Calculated properties

| Compound | Symmetry | Theory | Result | measured |
|---|---|---|---|---|
| SnPtS | P2_13 | r²SCAN | calculated least direct gap 1.19 eV; calculated band gap with spin-orbit coupling 0.84 eV | - |
| NaGaBi | C2/m | r²SCAN | volume 29.3 Å³/atom | - |
| MgPoB2O6 | R-3 | r2SCAN shifted to the HSE06 gap | refractive index at long wavelengths 2.00; electronic permittivity 4.01; refractive index at 589 nm 2.05; birefringence at long wavelengths 0.103; birefringence at 589 nm 0.115; Abbe number 28 | - |
| RhZn2Al | I-4m2 | r²SCAN | field gradient Vzz (Rh) -4.32 ×10²¹ V/m²; field gradient's asymmetry (Rh) 0.00; field gradient Vzz (Al) -1.19 ×10²¹ V/m²; field gradient's asymmetry (Al) 0.00; quadrupole coupling size (Al) 4.24 MHz; highest NQR line (Al) 1.27 MHz | - |
| MgSO4 | I-4 | r²SCAN | energy above hull 63 meV/atom; cohesive energy 4.73 eV/atom; density 1.96 g/cm³ | MgSO4 (phase not stated): cohesive energy 2708.1 kJ/mol, or 4.6779 eV per atom (enthalpy of atomisation at 298 K), density 2.96 g/cm³ |
| orthorhombic GeS | Pnma | r²SCAN | Frohlich mass (hole) 1.2 m_e; Frohlich mass (electron) 0.46 m_e | - |
| AuTiZr2O | P4/mmm | r²SCAN | colour CIELAB (L*) 79; colour CIELAB (a*) 2; colour CIELAB (b*) 0.00; colour CIELAB (C*) 2 | - |
| ScY2Se3 | Immm | r²SCAN | field gradient Vzz (Y) -0.99 ×10²¹ V/m²; field gradient's asymmetry (Y) 0.21; field gradient Vzz (Sc) 1.06 ×10²¹ V/m²; field gradient's asymmetry (Sc) 0.13; quadrupole coupling size (Sc) 5.63 MHz; highest NQR line (Sc) 1.20 MHz | - |
| C4H8CdO6 | P2_1/c | r2SCAN+rVV10 | energy above hull 73 meV/atom; cohesive energy 4.45 eV/atom; density 2.42 g/cm³ | - |
| Ir4FeMn3 | Pmmm | r²SCAN | sizes of spin moments (with spin-orbit coupling, Mn) 3.44 μB; sizes of spin moments (with spin-orbit coupling, Fe) 3.15 μB; net spin moment (with spin-orbit coupling) 0.44 μB per formula unit | - |
| WLiNa3O5 | P-1 | r²SCAN | elastic constant (C44) 51.6 GPa; elastic constant (C55) 42.5 GPa; elastic constant (C66) 53.3 GPa; elastic constant (C14) 2.3 GPa; elastic constant (C15) -13.4 GPa; elastic constant (C16) -11.2 GPa | - |
| ZnAuBa4 | P4/mmm | r2SCAN+rVV10 | reflectance (450 nm) 43 %; reflectance (550 nm) 51 %; reflectance (633 nm) 55 %; reflectance (650 nm) 56 % | - |